Simulation summary

Ga$_3$AlN$_2$P$_2$ in P3m1 | DFT (PBEsol) | unit cell volume 122.2 Å³ | number of atoms in the cell 8
kalsilite (KAlSiO4) in P63 | SCAN | unit cell volume 200.0 Å³ | number of atoms in the cell 14
TlO$_3$Cl in R3m | DFT (PBEsol) | unit cell volume (hexagonal axes) 252.2 Å³ | number of formula units Z 3 | volume per atom 16.81 Å³
Zr2CO in P4/mmm | DFT (PBEsol) | unit cell volume (Z = 1) 48.77 Å³
TeSe2 in P43212 | revTPSS | unit cell volume 370.3 Å³ | number of atoms in the cell 12
Zr$_5$Al$_3$C$_2$ in I4/mmm | DFT (r2SCAN) | unit cell volume 350.6 Å³ | number of formula units Z 2
InH$_3$ (indigane) in Immm | DFT-LDA | unit cell volume (Z = 2) 87.89 Å³ | volume per atom 10.99 Å³
Cs2NaSbBr6 in Fm-3m | DFT (r2SCAN) | unit cell volume (Z = 4) 1464 Å³
Zr$_4$TiMoN$_6$ in Amm2 | DFT (PBEsol) | unit cell volume (Z = 2) 264.4 Å³
Tl3InNp2Se6 in C2/m | r2SCAN+rVV10 | unit cell volume 700.6 Å³ | number of atoms in the cell 24 | volume per atom 29.19 Å³
C$_8$H$_6$F$_3$NO in P$\bar{1}$ | r2SCAN+rVV10 | unit cell volume (Z = 2) 359.9 Å³
LaOs2Al2B in P4/mmm | TM | unit cell volume (6 atoms) 99.34 Å³ | volume per atom 16.56 Å³
GaAl$_2$PSb$_2$ in Imm2 | DFT (PBEsol) | unit cell volume 309.6 Å³ | number of formula units Z 2
Ba3Sb2O in Pbam | r2SCAN+rVV10 | unit cell volume 803.5 Å³ | number of atoms in the cell 24
AgBi$_4$Te$_7$ in P$\bar{3}$m1 | r2SCAN+D4 | unit cell volume 398.3 Å³ | number of atoms in the cell 12
AgNO$_3$ (silver(I) nitrate) in Pbca | HSE06+D3 | unit cell volume (40 atoms) 519.6 Å³
Pb$_2$CdBeTe$_4$ in P3m1 | r2SCAN+rVV10 | unit cell volume (Z = 1) 286.3 Å³
PbSiS3 in R3c | DFT (PBEsol) | unit cell volume (hexagonal axes) 801.3 Å³ | number of atoms in the cell 30
CuMg4O5 in I4/m | r2SCAN+U | unit cell volume (Z = 2) 186.2 Å³ | volume per atom 9.310 Å³
Rb$_2$CuMgAlTe$_4$ in C222 | r2SCAN+rVV10 | unit cell volume (18 atoms) 573.5 Å³
Pt4Ag in R-3m | DFT (r2SCAN) | unit cell volume (hexagonal axes) 233.7 Å³ | number of formula units Z 3
Ti$_3$Ir$_2$AgGaAl$_2$ in Amm2 | SevenNet-l3i5 (machine-learned potential) | unit cell volume 284.9 Å³ | number of atoms in the cell 18 | volume per atom 15.83 Å³
Zr$_3$Mo$_3$C$_2$N$_4$ in P$\bar{3}$m1 | r2SCAN+D3(BJ)-ATM | unit cell volume (12 atoms) 138.8 Å³
HfFeSb in P6$_3$mc | SevenNet-0 (machine-learned potential) | unit cell volume (6 atoms) 109.0 Å³
HgFe$_{12}$O$_{13}$Cl$_{12}$ in Pm | r2SCAN+U+rVV10 | unit cell volume (Z = 1) 822.7 Å³
PbInSbSe$_3$ in P3m1 | r2SCAN+rVV10 | unit cell volume 164.9 Å³ | number of atoms in the cell 6
MnPbSeTe in Pmn2$_1$ | DFT-LDA (remark: not the ground state) | unit cell volume 223.2 Å³ | number of atoms in the cell 8
MgSe (magnesium selenide) in Cmc2$_1$ | PET-OMAD-S (machine-learned potential) | unit cell volume (Z = 4) 209.2 Å³
BiHBr$_2$ in P6$_3$/mmc | rVV10 | unit cell volume 194.1 Å³ | number of atoms in the cell 8
pyrite-type iridium(IV) sulfide | DFT (r2SCAN) | unit cell volume (12 atoms) 186.8 Å³ | volume per atom 15.57 Å³
BaNiSn2Ge in I4mm | hybrid DFT (HSE06) | unit cell volume (10 atoms) 234.9 Å³
B20 cobalt monosilicide in P2$_1$3 | r2SCAN+rVV10 | unit cell volume 83.76 Å³ | number of atoms in the cell 8